First-principles data

Q: What does DFT-PBEsol give for TaVO4 (space group P21/c) (remark: other calculations of this phase find no net moment)?
A: The total spin moment per formula unit is 2.00 μB.

Task: estimate the r2SCAN+rVV10 result for Ni2·H2O (space group No. 28) (remark: the magnetic order is undecided).
Answer: total spin moment per formula unit 1.51 μB

Q: What does DFT-r2SCAN give for Na2Sm3O10B3 (space group No. 8) (remark: 4f moments left out)?
A: The total spin moment per formula unit is 0.00 μB.

Task: estimate the LAK result for Pd3Ni2Fe3 (space group No. 65) (remark: another spin order may be lower).
Answer: total spin moment per formula unit 11.97 μB

Q: What does r2SCAN+D4 give for MoLi3Br6 (space group No. 160)?
A: The total spin moment per formula unit is 0.00 μB.

Q: What does DFT-HSE06 give for Heusler HfCo2Sn (space group Fm-3m)?
A: The total spin moment per formula unit is 2.07 μB.

Q: What does DFT-HSE06 give for CoRh2Mo (space group No. 38) (remark: another spin order may be lower)?
A: The total spin moment per formula unit is 1.68 μB.

Task: estimate the r2SCAN+rVV10 result for Co3Ge2Si (space group P6/mmm).
Answer: total spin moment per formula unit 0.00 μB

Task: estimate the DFT-r2SCAN result for RbScC2N4 (space group No. 166).
Answer: total spin moment per formula unit 0.00 μB

Task: estimate the DFT-r2SCAN result for InHCl2 (space group Immm).
Answer: total spin moment per formula unit 0.00 μB

Q: What does DFT-r2SCAN give for CaNaBO3 (space group No. 7)?
A: The total spin moment per formula unit is 0.00 μB.

Q: What does optB88-vdW give for Sn2PdCuS6 (space group No. 8) (remark: doubtful: the run may have ended in a false, metastable or unconverged electronic or spin state)?
A: The total spin moment per formula unit is 0.00 μB.

Task: estimate the DFT-PBEsol result for Ni5PdIr (space group No. 44) (remark: another spin order may be lower).
Answer: total spin moment per formula unit 3.36 μB

Q: What does PBE+D3(BJ) give for TiReSe4 (space group P-6m2) (remark: another spin order may be lower)?
A: The total spin moment per formula unit is 0.58 μB.

Task: estimate the r2SCAN+rVV10 result for TlSbS2 (space group No. 146).
Answer: total spin moment per formula unit 0.00 μB

Task: estimate the r2SCANh result for LaCrSbO6 (space group Cc).
Answer: total spin moment per formula unit 0.00 μB

Task: estimate the DFT-r2SCAN result for TaHf5C6 (space group No. 12).
Answer: total spin moment per formula unit 0.00 μB

Task: estimate the DFT-r2SCAN result for CrB-type GaSc.
Answer: total spin moment per formula unit 0.19 μB

Task: estimate the DFT-r2SCAN result for PdCo3Mn (space group No. 44) (remark: doubtful: the result may owe much to the strain of another method's geometry; another spin order may be lower).
Answer: total spin moment per formula unit 8.96 μB

Task: estimate the r2SCAN+rVV10 result for Ru2ThY (space group No. 221).
Answer: total spin moment per formula unit 0.00 μB

Task: estimate the DFT-PBE result for Ti3Ni3Si2B (space group P-62m).
Answer: total spin moment per formula unit 0.00 μB

Q: What does DFT-r2SCAN give for Mn5LaSr4O15 (space group No. 12) (remark: other calculations of this phase find no net moment)?
A: The total spin moment per formula unit is 16.0 μB.

Task: estimate the DFT-PBE result for Lu2Li5B2 (space group No. 187).
Answer: total spin moment per formula unit 0.00 μB

Task: estimate the DFT-r2SCAN result for AlNi2Si (space group No. 194).
Answer: total spin moment per formula unit 0.00 μB